First-principles data

r2SCAN+DMFT at 600 K with J = 1.1 eV, no U on the anions and a fixed double counting, paramagnetic, from the conductivity under 0.5 eV gives Zn₃Mn₄GeN₈ (R3m) (j: 1.1, double counting: fixed, bands: r2scan, kelvin: 600, wavelength: 5000) an effective plasma frequency ωp from the DMFT optical spectral weight below 0.5 eV of 2.23 eV.
r2SCAN+DMFT at 600 K with no U on the anions, paramagnetic, from the conductivity under 0.5 eV gives Sr₃Ti₃O₈ (Cmmm) (double counting: following, bands: r2scan, kelvin: 600, wavelength: 633) an effective plasma frequency ωp from the DMFT optical spectral weight below 0.5 eV of 2.55 eV.
r2SCAN+DMFT at 600 K with no U on the anions, paramagnetic, from the conductivity under 0.5 eV gives ordered Hf₀.₂₅Ti₀.₇₅N (Cmmm) an effective plasma frequency ωp from the DMFT optical spectral weight below 0.5 eV of 7.17 eV.